[r²SCAN+U+rVV10] CsZnCrCl6 [P312]: average volume per atom = 29 Å3/atom
[PBEsol+DMFT] FeIr3 [Pm-3m]: largest persistent d-electron local moment in the paramagnet = 1.145 Bohr magnetons, largest instantaneous d-shell moment m_inst = 2.167 Bohr magnetons
[r²SCAN+rVV10] Cu3NbTe3S [R3m] (remark: without LO-TO splitting): highest-frequency Γ mode without LO–TO splitting = 407 cm^-1
[r²SCAN] ordered Ba0.5Sr0.5Mg5 [Pmmm]: L* = 89, a* = 1, b* = 1, C* value in CIELAB color space = 1
[r²SCAN] LaRhPtIn [P-6m2]: spectral width of the hyperbolic regime = 0.00 eV, mean imaginary dielectric constant ε₂ due to interband transitions at wavelengths of 800 to 2500 nm = 41
[r²SCAN+rVV10] Na7BiSn2O10 [C2]: bulk modulus B = 87 GPa
[HSE] Nb2Te [C2/m]: calculated energy gap = 0.0 eV
[r²SCAN] SrTiN2O8 [C2/c], (100) plane strained biaxially by -3.6% (remark: doubtful): mh* (harmonic average over directions) = 1.541 mₑ
[r²SCAN+rVV10] La6Bi2Sb3Se [C2/m], (11-2) slab, La6Bi2Sb3Se-terminated, with La6Bi2Sb3Se beneath: γ_surf = 0.7 J/m2
[r²SCAN] Mg3Pd4In4 [Immm]: spectral width of the hyperbolic regime = 0.00 eV, mean imaginary dielectric constant ε₂ due to interband transitions at wavelengths of 800 to 2500 nm = 47
[r²SCAN] Au2NbVS4 [P-6m2], (0001) slab, Au-terminated, with S and V beneath: work function φ = 5.7 eV
[r²SCAN + SOC] AgMg2InTe4 [I-42m], p-type carriers: Seebeck coefficient α for a doping density of 1e+18/cm³ at 300 K = 512 uV/K, Seebeck coefficient α for a doping density of 1e+19/cm³ at 300 K = 316 uV/K, Seebeck coefficient α for a doping density of 1e+20/cm³ at 300 K = 140 uV/K, Seebeck coefficient α for a doping density of 1e+21/cm³ at 300 K = 42 uV/K
[r²SCAN+rVV10] perovskite Ti3AlC(111) on a fcc Cu(111) substrate, fit 2: work of separation = 3.93 J/m2, smallest cross-interface atomic separation = 2.39 Å, work function of Ti3AlC minus that of Cu = -0.467 eV
[r²SCAN] LaNiRhSnP [P4/nmm]: C_abs/V of a small sphere in water (400–700 nm) = 20 μm²/μm³, C_abs/V of a small sphere in water (700–1350 nm) = 8.0 μm²/μm³
[r²SCAN+U] LuNiF6 [C2/m]: EFG tensor eigenvalue Vzz for Lu = 16.2 ×10²¹ V/m², lutetium electric field gradient (EFG) asymmetry parameter = 0.11, Lu quadrupolar coupling magnitude = 1364 MHz, highest nuclear quadrupole resonance frequency of lutetium = 292 MHz, EFG tensor eigenvalue Vzz for Ni = 16.4 ×10²¹ V/m², nickel electric field gradient (EFG) asymmetry parameter = 0.04
[HSE06 + SOC] Hg3BeTe4 [I-42m], free carriers (electrons): Seebeck coefficient α for a doping density of 1e+18/cm³ at 900 K = -288 uV/K, Seebeck coefficient α for a doping density of 1e+19/cm³ at 900 K = -142 uV/K